With HSE, we obtain for AsBr4K in C2/c a calculated band gap of 3.5 eV. Calculations on S3SeW2 in P-6m2 with HSE06+SOC yield a undoped Seebeck coefficient (a, 600 K) of -278 μV/K and a undoped Seebeck coefficient (a, 900 K) of -220 μV/K. With r²SCAN, we obtain for Ge3IrLa2 in Pmm2 an interband ε2 (3 eV) of 12 and an interband ε2 (5 eV) of 9.7. Calculations on a pair made of a substitutional Ba impurity at the Hf site and a substitutional Ti impurity at the Hf site in m-hafnium oxide with HSE yield a binding energy (positive if they attract) (Fermi level at mid-gap) of 0.79 eV and a binding energy (positive if they attract) (Fermi level at the conduction band's bottom) of -0.34 eV. Calculations on Cs2MnTe2 in Ibam with r²SCAN+rVV10 (remark: without LO-TO splitting) yield a top optical phonon of 193 cm-1. With r²SCAN, we obtain for CuGa2LaPt in P4/nmm a field gradient Vzz (La) of 8.44 ×10²¹ V/m², a field gradient's asymmetry (La) of 0.00, a quadrupole coupling size (La) of 42.0 MHz, a highest NQR line (La) of 9.01 MHz, a field gradient Vzz (Cu) of 2.05 ×10²¹ V/m² and a field gradient's asymmetry (Cu) of 0.00. With r²SCAN, we obtain for Ag4CuPd in C2/m a nearest neighbours (Ag–Ag) of 2.77 Å, a nearest neighbours (Cu–Ag) of 2.81 Å and a nearest neighbours (Pd–Cu) of 2.81 Å. With r²SCAN with HSE06 band edges, we obtain for a substitutional Ga impurity at the Zr site in ferroelectric orthorhombic zirconia (at the allowed chemical potentials that minimize its formation energy) (remark: further charges may be stable) a formation energy with Fermi level at valence band top (charge +1) of 1.36 eV, a formation energy with Fermi level at valence band top (charge 0) of 2.59 eV and a formation energy with Fermi level at valence band top (charge -1) of 3.55 eV. Calculations on amorphous Hf54Mg38Sr8 oxynitride with 6% N with r²SCAN+rVV10 (remark: a learned potential made the glass) yield a harmonic heat capacity (500 K) of 0.409 J/(g K) and a harmonic heat capacity (600 K) of 0.422 J/(g K). With r²SCAN, we obtain for GeSc3 in Pbcm (remark: the magnetic order is undecided) a largest atomic moment of 0.22 μB, a magnetisation of 0.00 T, a size of the spin polarisation at Fermi level of 0.00 % and a lead of parallel spins over the best other order of -3.8 meV per magnetic atom. Calculations on P on Zn's site in Sr2ZnP2 in Cmc21 with r²SCAN+rVV10 with HSE06 band edges (remark: further charges may be stable) yield a transition level above valence band (+2/+1) of 0.14 eV, a transition level below conduction band (+2/+1) of 1.40 eV, a transition level above valence band (+1/0) of 0.58 eV, a transition level below conduction band (+1/0) of 0.96 eV, a transition level above valence band (0/-1) of 0.62 eV and a transition level below conduction band (0/-1) of 0.93 eV. With HSE, we obtain for a substitutional N impurity at the Se site in Cd2HgSeTe2 in Cmc21 a transition level above valence band (0/-1) of 0.03 eV and a transition level below conduction band (0/-1) of 0.98 eV.